With r²SCAN, we obtain for RhZn₄ [I4/m] a single-crystal elastic constant C11 of 185 GPa, a single-crystal elastic constant C12 of 93.6 GPa, a single-crystal elastic constant C13 of 120 GPa, a single-crystal elastic constant C33 of 162 GPa, a single-crystal elastic constant C44 of 83.4 GPa and a single-crystal elastic constant C66 of 32.6 GPa.
Calculations on TaIrZn [P6̄2m] with r²SCAN yield a single-crystal elastic constant C11 of 380 GPa, a single-crystal elastic constant C12 of 197 GPa, a single-crystal elastic constant C13 of 169 GPa, a single-crystal elastic constant C33 of 298 GPa and a single-crystal elastic constant C44 of 70.2 GPa.
Calculations on AgZn₄Ga₃ [C2/m] with r²SCAN yield a single-crystal elastic constant C44 of 5.4 GPa, a single-crystal elastic constant C55 of 27.0 GPa, a single-crystal elastic constant C66 of 2.9 GPa, a single-crystal elastic constant C15 of -23.6 GPa, a single-crystal elastic constant C25 of 6.9 GPa and a single-crystal elastic constant C35 of -32.1 GPa.
With r²SCAN, we obtain for Ho2NiAs2 [P63/mmc] a single-crystal elastic constant C11 of 186 GPa, a single-crystal elastic constant C12 of 83.7 GPa, a single-crystal elastic constant C13 of 69.2 GPa, a single-crystal elastic constant C33 of 143 GPa and a single-crystal elastic constant C44 of 66.6 GPa.
Calculations on Sr₄LaMn₅O₁₃ [Pm] with r2SCAN+U and HSE06 yield a single-crystal elastic constant C46 of -0.9 GPa.
With r²SCAN, we obtain for HoIrIn [P6̄2m] a single-crystal elastic constant C11 of 174 GPa, a single-crystal elastic constant C12 of 107 GPa, a single-crystal elastic constant C13 of 102 GPa, a single-crystal elastic constant C33 of 146 GPa and a single-crystal elastic constant C44 of 49.7 GPa.
With r²SCAN, we obtain for SrCo₄Al₈ [I4/mmm] a single-crystal elastic constant C11 of 258 GPa, a single-crystal elastic constant C12 of 36.4 GPa, a single-crystal elastic constant C13 of 48.3 GPa, a single-crystal elastic constant C33 of 256 GPa, a single-crystal elastic constant C44 of 72.1 GPa and a single-crystal elastic constant C66 of 73.3 GPa.
Calculations on Pb(AsF₆)F [P1̄] with r2SCAN+rVV10 yield a single-crystal elastic constant C45 of 1.5 GPa, a single-crystal elastic constant C46 of 1.7 GPa and a single-crystal elastic constant C56 of 2.8 GPa.
With r2SCAN+U, we obtain for manganic carbonate [P1] a single-crystal elastic constant C24 of -10.2 GPa, a single-crystal elastic constant C25 of -11.2 GPa, a single-crystal elastic constant C26 of -6.0 GPa, a single-crystal elastic constant C34 of -6.6 GPa, a single-crystal elastic constant C35 of -0.1 GPa and a single-crystal elastic constant C36 of -8.3 GPa.
Calculations on Fe4RhPd [F-43m] with r²SCAN yield a single-crystal elastic constant C11 of 260 GPa, a single-crystal elastic constant C12 of 151 GPa and a single-crystal elastic constant C44 of 103 GPa.
Calculations on Sr₂Mg₅Ag₅ [Pmmm] with r²SCAN yield a single-crystal elastic constant C11 of 83.7 GPa, a single-crystal elastic constant C12 of 34.1 GPa, a single-crystal elastic constant C13 of 40.8 GPa, a single-crystal elastic constant C22 of 66.4 GPa, a single-crystal elastic constant C23 of 28.3 GPa and a single-crystal elastic constant C33 of 69.8 GPa.
With r²SCAN, we obtain for Ca₆GaAl [I4/mmm] a single-crystal elastic constant C11 of 46.5 GPa, a single-crystal elastic constant C12 of 10.1 GPa, a single-crystal elastic constant C13 of 18.6 GPa, a single-crystal elastic constant C33 of 34.9 GPa, a single-crystal elastic constant C44 of 22.4 GPa and a single-crystal elastic constant C66 of 19.4 GPa.
With r²SCAN, we obtain for LaRh₅Si₂ [Immm] a single-crystal elastic constant C44 of 44.2 GPa, a single-crystal elastic constant C55 of 119 GPa and a single-crystal elastic constant C66 of 66.4 GPa.
Calculations on Ba2Pd8P [Amm2] with r²SCAN yield a single-crystal elastic constant C44 of 37.4 GPa, a single-crystal elastic constant C55 of 47.5 GPa and a single-crystal elastic constant C66 of 35.9 GPa.
Calculations on Sc₄AsPSe₂ [P2/m] with r²SCAN yield a single-crystal elastic constant C44 of 72.9 GPa, a single-crystal elastic constant C55 of 71.9 GPa, a single-crystal elastic constant C66 of 61.7 GPa, a single-crystal elastic constant C15 of -17.6 GPa, a single-crystal elastic constant C25 of 17.8 GPa and a single-crystal elastic constant C35 of 0.0 GPa.
With r²SCAN, we obtain for LaRu₄B₄ [P4₂/n] a single-crystal elastic constant C16 of 15.2 GPa.